First-principles data

Y5IrS4 [I4/mmm] by r2SCAN → plasma frequency 3.70 eV, rms Fermi velocity 5.04 ×10⁵ m/s, resistivity times mean free path 20.5 ×10⁻¹⁶ Ω m², lowest plasma frequency 2.35 eV, highest plasma frequency 4.21 eV, resistivity times mean free path along best axis 16.1 ×10⁻¹⁶ Ω m²
Mn₃Ni₁₂Ag [P4/mmm] by r2SCAN → plasma frequency 5.18 eV, rms Fermi velocity 4.29 ×10⁵ m/s, resistivity times mean free path 10.2 ×10⁻¹⁶ Ω m², lowest plasma frequency 4.75 eV, highest plasma frequency 5.39 eV, resistivity times mean free path along best axis 8.91 ×10⁻¹⁶ Ω m²
CuTeSe₃ [P1̄] by r2SCAN+rVV10 → plasma frequency 2.27 eV, rms Fermi velocity 3.83 ×10⁵ m/s, resistivity times mean free path 42.6 ×10⁻¹⁶ Ω m², lowest plasma frequency 0.92 eV, highest plasma frequency 3.57 eV, resistivity times mean free path along best axis 20.0 ×10⁻¹⁶ Ω m²
MgPd₃Au₂ [Cmmm] by r2SCAN → plasma frequency 5.11 eV, rms Fermi velocity 7.02 ×10⁵ m/s, resistivity times mean free path 15.1 ×10⁻¹⁶ Ω m², lowest plasma frequency 4.67 eV, highest plasma frequency 5.40 eV, resistivity times mean free path along best axis 13.4 ×10⁻¹⁶ Ω m²
Cr₂RuRh [Cm] by r2SCAN → plasma frequency 4.99 eV, rms Fermi velocity 4.24 ×10⁵ m/s, resistivity times mean free path 9.01 ×10⁻¹⁶ Ω m², lowest plasma frequency 3.10 eV, highest plasma frequency 6.65 eV, resistivity times mean free path along best axis 5.35 ×10⁻¹⁶ Ω m²
SrNiIrP2 [I-4m2] by r2SCAN → plasma frequency 4.50 eV, rms Fermi velocity 4.91 ×10⁵ m/s, resistivity times mean free path 12.7 ×10⁻¹⁶ Ω m², lowest plasma frequency 3.46 eV, highest plasma frequency 4.94 eV, resistivity times mean free path along best axis 10.3 ×10⁻¹⁶ Ω m²
MnFe₃Ga₂ [C2/c] by r2SCAN → plasma frequency 4.60 eV, rms Fermi velocity 5.21 ×10⁵ m/s, resistivity times mean free path 14.7 ×10⁻¹⁶ Ω m², lowest plasma frequency 4.22 eV, highest plasma frequency 4.95 eV, resistivity times mean free path along best axis 12.9 ×10⁻¹⁶ Ω m²
SrAu₆In₄ [P6̄] by r2SCAN → plasma frequency 4.99 eV, rms Fermi velocity 7.38 ×10⁵ m/s, resistivity times mean free path 15.9 ×10⁻¹⁶ Ω m², lowest plasma frequency 4.63 eV, highest plasma frequency 5.65 eV, resistivity times mean free path along best axis 12.9 ×10⁻¹⁶ Ω m²
Ca₂AgSn₈ [P4/mmm] by r2SCAN → plasma frequency 5.30 eV, rms Fermi velocity 8.08 ×10⁵ m/s, resistivity times mean free path 15.4 ×10⁻¹⁶ Ω m², lowest plasma frequency 4.78 eV, highest plasma frequency 6.21 eV, resistivity times mean free path along best axis 11.5 ×10⁻¹⁶ Ω m²
PtAgB [R-3m] by r2SCAN → plasma frequency 3.56 eV, rms Fermi velocity 7.44 ×10⁵ m/s, resistivity times mean free path 34.8 ×10⁻¹⁶ Ω m², lowest plasma frequency 2.86 eV, highest plasma frequency 3.87 eV, resistivity times mean free path along best axis 30.9 ×10⁻¹⁶ Ω m²
Sc₂MoRh₉ [P4/mmm] by r2SCAN → plasma frequency 4.80 eV, rms Fermi velocity 3.75 ×10⁵ m/s, resistivity times mean free path 9.17 ×10⁻¹⁶ Ω m², lowest plasma frequency 4.25 eV, highest plasma frequency 5.06 eV, resistivity times mean free path along best axis 8.24 ×10⁻¹⁶ Ω m²
Mg₂Si [Pnma] by r2SCAN → plasma frequency 2.19 eV, rms Fermi velocity 5.48 ×10⁵ m/s, resistivity times mean free path 61.3 ×10⁻¹⁶ Ω m², lowest plasma frequency 1.85 eV, highest plasma frequency 2.45 eV, resistivity times mean free path along best axis 51.9 ×10⁻¹⁶ Ω m²
La₃RuZn [P1̄] by r2SCAN → plasma frequency 2.42 eV, rms Fermi velocity 2.94 ×10⁵ m/s, resistivity times mean free path 26.3 ×10⁻¹⁶ Ω m², lowest plasma frequency 2.09 eV, highest plasma frequency 2.60 eV, resistivity times mean free path along best axis 23.5 ×10⁻¹⁶ Ω m²
Ca₂Ni₃ [Immm] by r2SCAN → plasma frequency 3.26 eV, rms Fermi velocity 3.55 ×10⁵ m/s, resistivity times mean free path 17.6 ×10⁻¹⁶ Ω m², lowest plasma frequency 2.59 eV, highest plasma frequency 3.76 eV, resistivity times mean free path along best axis 12.8 ×10⁻¹⁶ Ω m²
Ca₄LaIn₅ [P4/mmm] by r2SCAN → plasma frequency 4.73 eV, rms Fermi velocity 7.33 ×10⁵ m/s, resistivity times mean free path 16.9 ×10⁻¹⁶ Ω m², lowest plasma frequency 4.19 eV, highest plasma frequency 4.98 eV, resistivity times mean free path along best axis 15.9 ×10⁻¹⁶ Ω m²
Heusler HoAg₂In by r2SCAN → plasma frequency 5.13 eV, rms Fermi velocity 7.82 ×10⁵ m/s, resistivity times mean free path 15.8 ×10⁻¹⁶ Ω m²